DFT results

r2SCAN+rVV10 run on Sc4PBr6 (space group Pbam) finished: energy above hull = 0.0 meV/atom, cohesive energy = 4.51 eV/atom, states at Fermi level = 0.23 per eV per atom, unenhanced Sommerfeld coefficient = 6.1 mJ/(mol K²), density = 3.78 g/cm³
DFT (r2SCAN) run on Pd4Pt3Cu2 (space group C2/m) finished: energy above hull = 13 meV/atom, cohesive energy = 4.67 eV/atom, states at Fermi level = 1.02 per eV per atom, unenhanced Sommerfeld coefficient = 21.78 mJ/(mol K²), density = 14.66 g/cm³, formation energy with spin-orbit coupling = -0.087 eV/atom
DFT (r2SCAN) run on CaSc2Zn3 (space group No. 123) finished: energy above hull = 14 meV/atom, cohesive energy = 2.77 eV/atom, states at Fermi level = 0.64 per eV per atom, unenhanced Sommerfeld coefficient = 9.00 mJ/(mol K²), density = 4.48 g/cm³
DFT (r2SCAN) run on MgMnRh2 (space group No. 225) finished: energy above hull = 0.0 meV/atom, cohesive energy = 4.42 eV/atom, states at Fermi level = 0.53 per eV per atom, unenhanced Sommerfeld coefficient = 5.00 mJ/(mol K²), density = 8.33 g/cm³
DFT (r2SCAN) run on Mg2PtGa3 (space group No. 194) finished: energy above hull = 17 meV/atom, cohesive energy = 3.41 eV/atom, states at Fermi level = 0.21 per eV per atom, unenhanced Sommerfeld coefficient = 2.94 mJ/(mol K²), density = 7.53 g/cm³, formation energy with spin-orbit coupling = -0.467 eV/atom
DFT (r2SCAN) run on Sc4MgIr2Cu (space group No. 166) finished: energy above hull = 22 meV/atom, cohesive energy = 5.17 eV/atom, states at Fermi level = 0.65 per eV per atom, unenhanced Sommerfeld coefficient = 12.32 mJ/(mol K²), density = 7.69 g/cm³, formation energy with spin-orbit coupling = -0.671 eV/atom
DFT (r2SCAN) run on ordered Li2Cd0.5Zn0.5Sn (space group No. 115) finished: energy above hull = 9 meV/atom, cohesive energy = 2.28 eV/atom, states at Fermi level = 0.017 per eV per atom, unenhanced Sommerfeld coefficient = 0.16 mJ/(mol K²), density = 5.08 g/cm³, formation energy with spin-orbit coupling = -0.357 eV/atom
DFT (r2SCAN) run on Ba2Cu2Zn15 (space group No. 166) finished: energy above hull = 89 meV/atom, cohesive energy = 1.92 eV/atom, states at Fermi level = 0.39 per eV per atom, unenhanced Sommerfeld coefficient = 17.5 mJ/(mol K²), density = 7.03 g/cm³
DFT (r2SCAN) run on CrNpOSe2 (space group C2/m) finished: energy above hull = 0.0 meV/atom, cohesive energy = 5.14 eV/atom, states at Fermi level = 0.24 per eV per atom, unenhanced Sommerfeld coefficient = 2.80 mJ/(mol K²), density = 8.35 g/cm³, formation energy with spin-orbit coupling = -1.952 eV/atom
DFT (r2SCAN) run on Cr2Pt5Al (space group No. 55) finished: energy above hull = 25 meV/atom, cohesive energy = 5.46 eV/atom, states at Fermi level = 0.62 per eV per atom, unenhanced Sommerfeld coefficient = 11.68 mJ/(mol K²), density = 15.64 g/cm³, formation energy with spin-orbit coupling = -0.564 eV/atom
DFT (r2SCAN) run on Heusler Co2ZrSn (space group No. 225) finished: energy above hull = 0.0 meV/atom, cohesive energy = 5.00 eV/atom, states at Fermi level = 0.19 per eV per atom, unenhanced Sommerfeld coefficient = 1.76 mJ/(mol K²), density = 8.87 g/cm³, formation energy with spin-orbit coupling = -0.395 eV/atom [experiment: density = 8.99 g/cm³ (AlCu2Mn type, X-ray density)]
DFT (r2SCAN) run on Ca3Pd5Al6 (space group No. 59) finished: energy above hull = 45 meV/atom, cohesive energy = 4.21 eV/atom, states at Fermi level = 0.44 per eV per atom, unenhanced Sommerfeld coefficient = 14.7 mJ/(mol K²), density = 5.25 g/cm³
DFT (r2SCAN) run on Ta4Nb2C5 (space group No. 12) finished: energy above hull = 5 meV/atom, cohesive energy = 8.23 eV/atom, states at Fermi level = 0.33 per eV per atom, unenhanced Sommerfeld coefficient = 8.5 mJ/(mol K²), density = 12.15 g/cm³, formation energy with spin-orbit coupling = -0.703 eV/atom
DFT (r2SCAN) run on CsC6 (space group P63/mmc) finished: energy above hull = 5 meV/atom, cohesive energy = 6.70 eV/atom, states at Fermi level = 0.22 per eV per atom, unenhanced Sommerfeld coefficient = 3.64 mJ/(mol K²), density = 3.58 g/cm³
DFT (r2SCAN) run on CeMgPd (space group P-62m) finished: energy above hull = 0.0 meV/atom, cohesive energy = 3.86 eV/atom, states at Fermi level = 0.94 per eV per atom, unenhanced Sommerfeld coefficient = 6.66 mJ/(mol K²), density = 6.44 g/cm³
DFT (r2SCAN) run on FeCuSb6 (space group No. 12) finished: energy above hull = 64 meV/atom, cohesive energy = 2.91 eV/atom, states at Fermi level = 0.34 per eV per atom, unenhanced Sommerfeld coefficient = 6.40 mJ/(mol K²), density = 7.19 g/cm³, formation energy with spin-orbit coupling = 0.067 eV/atom
DFT (r2SCAN) run on Sc2Fe5SiB2 (space group No. 55) finished: energy above hull = 181 meV/atom, cohesive energy = 5.12 eV/atom, states at Fermi level = 0.40 per eV per atom, unenhanced Sommerfeld coefficient = 9.3 mJ/(mol K²), density = 6.11 g/cm³
DFT (r2SCAN) run on Ca4ScMg5 (space group No. 123) finished: energy above hull = 40 meV/atom, cohesive energy = 2.15 eV/atom, states at Fermi level = 0.77 per eV per atom, unenhanced Sommerfeld coefficient = 18.1 mJ/(mol K²), density = 1.84 g/cm³
DFT (r2SCAN) run on VAl (space group No. 11) finished: energy above hull = 0.0 meV/atom, cohesive energy = 4.48 eV/atom, states at Fermi level = 0.05 per eV per atom, unenhanced Sommerfeld coefficient = 0.22 mJ/(mol K²), density = 4.41 g/cm³
r2SCAN+rVV10 run on EuLu2Po4 (space group P2/m) finished: energy above hull = 18 meV/atom, cohesive energy = 4.37 eV/atom, states at Fermi level = 0.05 per eV per atom, unenhanced Sommerfeld coefficient = 0.91 mJ/(mol K²), density = 8.72 g/cm³, formation energy with spin-orbit coupling = -1.202 eV/atom
r2SCAN+rVV10 run on K2UZr2Se6 (space group No. 12) finished: energy above hull = 27 meV/atom, cohesive energy = 4.88 eV/atom, states at Fermi level = 0.35 per eV per atom, unenhanced Sommerfeld coefficient = 9.1 mJ/(mol K²), density = 5.11 g/cm³, formation energy with spin-orbit coupling = -1.601 eV/atom
DFT (r2SCAN) run on FeCu5 (space group No. 38) finished: energy above hull = 98 meV/atom, cohesive energy = 3.92 eV/atom, states at Fermi level = 0.49 per eV per atom, unenhanced Sommerfeld coefficient = 6.90 mJ/(mol K²), density = 8.91 g/cm³
DFT (r2SCAN) run on Sc2Fe3Ru (space group No. 194) finished: energy above hull = 21 meV/atom, cohesive energy = 4.98 eV/atom, states at Fermi level = 0.44 per eV per atom, unenhanced Sommerfeld coefficient = 6.18 mJ/(mol K²), density = 6.56 g/cm³
DFT (r2SCAN) run on RhPt3 (space group No. 47) finished: energy above hull = 2 meV/atom, cohesive energy = 5.64 eV/atom, states at Fermi level = 1.24 per eV per atom, unenhanced Sommerfeld coefficient = 11.72 mJ/(mol K²), density = 19.05 g/cm³, formation energy with spin-orbit coupling = -0.022 eV/atom
DFT (r2SCAN) run on Sc3CoAu (space group No. 69) finished: energy above hull = 144 meV/atom, cohesive energy = 4.45 eV/atom, states at Fermi level = 0.64 per eV per atom, unenhanced Sommerfeld coefficient = 7.50 mJ/(mol K²), density = 6.79 g/cm³, formation energy with spin-orbit coupling = -0.418 eV/atom
DFT (r2SCAN) run on Cs2LaU3O12 (space group No. 166) finished: energy above hull = 81 meV/atom, cohesive energy = 6.16 eV/atom, states at Fermi level = 0.44 per eV per atom, unenhanced Sommerfeld coefficient = 18.5 mJ/(mol K²), density = 5.98 g/cm³, formation energy with spin-orbit coupling = -3.120 eV/atom
DFT (r2SCAN) run on Zn11AlSn (space group No. 12) finished: energy above hull = 91 meV/atom, cohesive energy = 1.68 eV/atom, states at Fermi level = 0.27 per eV per atom, unenhanced Sommerfeld coefficient = 8.5 mJ/(mol K²), density = 6.99 g/cm³, formation energy with spin-orbit coupling = 0.093 eV/atom
DFT (r2SCAN) run on Mg2NiGa6 (space group No. 12) finished: energy above hull = 91 meV/atom, cohesive energy = 2.92 eV/atom, states at Fermi level = 0.32 per eV per atom, unenhanced Sommerfeld coefficient = 6.84 mJ/(mol K²), density = 5.77 g/cm³
DFT (r2SCAN) run on Zr2NiPtCu2In2 (space group No. 115) finished: energy above hull = 22 meV/atom, cohesive energy = 4.80 eV/atom, states at Fermi level = 0.35 per eV per atom, unenhanced Sommerfeld coefficient = 6.64 mJ/(mol K²), density = 9.96 g/cm³, formation energy with spin-orbit coupling = -0.513 eV/atom
DFT (r2SCAN) run on EuMgCdP2 (space group No. 156) finished: energy above hull = 0.0 meV/atom, cohesive energy = 3.31 eV/atom, states at Fermi level = 0.05 per eV per atom, unenhanced Sommerfeld coefficient = 0.65 mJ/(mol K²), density = 5.13 g/cm³
DFT (r2SCAN) run on Mg3Cu8In (space group R3m) finished: energy above hull = 1 meV/atom, cohesive energy = 3.35 eV/atom, states at Fermi level = 0.40 per eV per atom, unenhanced Sommerfeld coefficient = 11.3 mJ/(mol K²), density = 6.82 g/cm³
DFT (r2SCAN) run on Y3Rh2PtIn3 (space group No. 189) finished: energy above hull = 28 meV/atom, cohesive energy = 4.93 eV/atom, states at Fermi level = 0.55 per eV per atom, unenhanced Sommerfeld coefficient = 11.61 mJ/(mol K²), density = 8.74 g/cm³, formation energy with spin-orbit coupling = -0.907 eV/atom